* triclinic Li2CaZrCl8 (space group P-1): r²SCAN+rVV10 shifted to the HSE06 gap refractive index n at 47° from [010] (λ = 589 nm) 1.76, RI at 589 nm (26° from the c axis) 1.80, real part of the refractive index at 589 nm with the electric field 35° off the a axis 1.83
* BaAl(BO3)F2 (space group P63/m), electrons: r²SCAN + spin-orbit coupling thermopower at 600 K for a doping level of 1e+18 cm⁻³ -486 μV K⁻¹, thermopower at 600 K for a doping level of 1e+19 cm⁻³ -291 μV K⁻¹, thermopower at 600 K for a doping level of 1e+20 cm⁻³ -128 μV K⁻¹, thermopower at 600 K for a doping level of 1e+21 cm⁻³ -87 μV K⁻¹
* monoclinic NiPt5Te12 (space group C2/m): HSE06 calculated band gap E_g 0.0 eV
* NiGe(010)/Ge(001) interface with S substituted for Ge, incorporated dose: 1.55x10^14 at/cm2: HSE06 (remark: the reference site may not be converged; an idealized interface; the same calculation in r2SCAN failed its lab check) ΔE_seg (bulk Ge → interface) -1.97 eV, energy of segregation to the interface from within NiGe -0.88 eV, partition energy in NiGe relative to Ge -1.08 eV
* tetragonal La2Ni4AuGe3 (space group P-4m2): r2SCAN abs. cross section per particle volume (small sphere in water, 400–700 nm) 21 μm²/μm³, abs. cross section per particle volume (small sphere in water, 700–1350 nm) 6.6 μm²/μm³
* W5Cr (space group Cmmm): r2SCAN (remark: metallic, and in good metals electrons carry most of the heat) K/μ 2.01, longitudinal sound velocity v_L 5.40 km/s, transverse speed of sound 2.95 km/s, average sound velocity 3.29 km/s, Debye temperature θ_D 395 K, minimum lattice thermal conductivity κ_min 1.0 W m⁻¹ K⁻¹
* orthorhombic Y6IrZn5 (space group Cmmm): r2SCAN ε_1 at 633 nm 1.2, imaginary permittivity ε″ at 633 nm 15
* orthorhombic Sr2FeO3 (space group Immm): r²SCAN+U shifted to the HSE06 gap calculated energy difference ΔE (absorption onset minus band gap) 0.64 eV, direct optical absorption onset E_onset at 10 μm⁻¹ 3.21 eV, direct-transition absorption coefficient α(589 nm) 0.00 per μm, ideal solar cell efficiency for a 0.5 μm thick absorber with direct absorption only 3.6 %
* monoclinic Au2AsTe (space group Cm): r²SCAN+rVV10 C46 11.1 GPa
* Y2AgSi3 (space group P6/mmm), (20-21) surface: r2SCAN γ_surf 1.1 J/m2
* orthorhombic tritin tetranitride (Sn3N4) (space group Pnma): PBEsol (remark: without LO-TO splitting) highest Γ-point phonon frequency 717 cm^-1
* tetragonal Rb2AuI (space group P4/mmm): r2SCAN lowest zone-centre optic mode frequency (negative when imaginary) 36.25 cm^-1
* orthorhombic Ba2YAlS5 (space group Cmc2_1), absolute temperature 300 K: r²SCAN+rVV10 phonon frequency below which 50% of the heat is carried for a grain size of 100 nm 60 cm^-1, phonon frequency below which 90% of the heat is carried for a grain size of 100 nm 181 cm^-1
* orthorhombic NaScCl4 (space group Pbcn), absolute temperature 300 K: r²SCAN+rVV10 median phonon mean free path for heat conduction 7.2 nm, median speed of heat-carrying phonons 1.6 km/s, median lifetime of heat-carrying phonons 4.3 ps
* monoclinic La4Pd3Au5 (space group Pm): r2SCAN C44 28.1 GPa, C55 13.7 GPa, C66 28.5 GPa, C15 -0.5 GPa, C25 0.0 GPa, C35 -1.9 GPa
* YMg3P3 (space group P63/mmc): r2SCAN electron eff. mass (ab plane) 0.37 m0, effective electron mass in the c direction 1.9 m0